Simulation summary

formula & symmetry & functional & computed minimum direct band gap [eV] & bandgap calculated with spin–orbit coupling (SOC) [eV] \\
\hline
C$_{14}$H$_{15}$NO$_{3}$S & P2$_{1}$ & HSE06 & 3.96 & 3.95 \\